With r²SCAN, we obtain for HfTiCr4 (F-43m) a ħω_p of 4.15 eV, a Fermi-surface rms average of v_F of 4.37 ×10⁵ m/s and an electrical resistivity times electron MFP of 13.2 ×10⁻¹⁶ Ω m².

With r²SCAN+rVV10, we obtain for BaCa3Pt (Pmn21) a ħω_p of 1.74 eV, a Fermi-surface rms average of v_F of 2.78 ×10⁵ m/s, an electrical resistivity times electron MFP of 49.0 ×10⁻¹⁶ Ω m², a lowest Drude plasma frequency of 1.50 eV, a largest intraband plasma frequency of 1.90 eV and a ρ_0λ along the best axis of 41.8 ×10⁻¹⁶ Ω m².

Calculations on La2Cu3Ga5 (P-4m2) with r²SCAN yield a ħω_p of 4.75 eV, a Fermi-surface rms average of v_F of 6.52 ×10⁵ m/s, an electrical resistivity times electron MFP of 15.0 ×10⁻¹⁶ Ω m², a lowest Drude plasma frequency of 4.69 eV, a largest intraband plasma frequency of 4.78 eV and a ρ_0λ along the best axis of 14.0 ×10⁻¹⁶ Ω m².

Calculations on antiperovskite Yb3SnO with r²SCAN yield a ħω_p of 1.07 eV, a Fermi-surface rms average of v_F of 1.91 ×10⁵ m/s and an electrical resistivity times electron MFP of 114 ×10⁻¹⁶ Ω m².

Calculations on CaSn2Se4 (Cmcm) with r²SCAN+rVV10 yield a ħω_p of 1.77 eV, a Fermi-surface rms average of v_F of 3.59 ×10⁵ m/s, an electrical resistivity times electron MFP of 61.4 ×10⁻¹⁶ Ω m², a lowest Drude plasma frequency of 0.92 eV, a largest intraband plasma frequency of 2.52 eV and a ρ_0λ along the best axis of 32.4 ×10⁻¹⁶ Ω m².

Calculations on MnRuIr4 (Pmmm) with r²SCAN yield a ħω_p of 4.79 eV, a Fermi-surface rms average of v_F of 3.65 ×10⁵ m/s, an electrical resistivity times electron MFP of 8.69 ×10⁻¹⁶ Ω m², a lowest Drude plasma frequency of 4.07 eV, a largest intraband plasma frequency of 5.79 eV and a ρ_0λ along the best axis of 6.11 ×10⁻¹⁶ Ω m².

With r²SCAN, we obtain for Y3Sn7 (Cmmm) a ħω_p of 3.99 eV, a Fermi-surface rms average of v_F of 6.90 ×10⁵ m/s, an electrical resistivity times electron MFP of 23.5 ×10⁻¹⁶ Ω m², a lowest Drude plasma frequency of 3.14 eV, a largest intraband plasma frequency of 4.56 eV and a ρ_0λ along the best axis of 19.4 ×10⁻¹⁶ Ω m².

Calculations on Sr6Pd3Au (P21/m) with r²SCAN yield a ħω_p of 1.72 eV, a Fermi-surface rms average of v_F of 2.85 ×10⁵ m/s, an electrical resistivity times electron MFP of 50.5 ×10⁻¹⁶ Ω m², a lowest Drude plasma frequency of 1.50 eV, a largest intraband plasma frequency of 1.84 eV and a ρ_0λ along the best axis of 44.4 ×10⁻¹⁶ Ω m².